Computed values

PET-OMAD-S (machine-learned potential) run on Cd6 W1 [Fm-3m] finished: longitudinal wave speed cL in a polycrystal = 3.708 km/s, S-wave velocity of the polycrystalline material = 1.937 km/s, θD from elastic constants = 234.7 K
PET-MAD run on Al2 Ni2 Sc1 Si1 [Pmmn], temperature: 1600 finished: CTE anisotropy Δα (max − min over a, b and c) between 300 K and 1600 K, from MD using a universal MLIP = 2.8 ppm/°C
r2SCAN+rVV10 run on C₂₀H₂₄N₂O₁₄Rb₂ [P-1] finished: Pugh's ratio B/G = 2.90, speed of sound (longitudinal) = 3.89 km/s, speed of sound (transverse waves) = 1.89 km/s, average speed of sound = 2.12 km/s, Debye temperature (ΘD) = 297 K, κL,min = 0.94 W m-1 K-1
r2SCAN run on Ac2 Br2 Ge1 [P-3m1] finished: bandgap (r2SCAN, SOC not included) = 0.73 eV
HSE06 run on Ba2 Fe1 O4 [I4/mmm] finished: calculated band gap in one spin channel = 2.30 eV
r2SCAN run on Pt7 Tm1 [Fm-3m] finished: bulk modulus K = 230 GPa
r2SCAN+rVV10 run on glassy Si₀.₇Zn₀.₃O₁.₇ (remark: a learned potential made the glass) finished: material density = 2.89 g/cc
PBEsol run on C2 Nb3 V1 Zn2 [P3m1] finished: softest optical mode frequency at q = 0 (negative if unstable) = 72.31 1/cm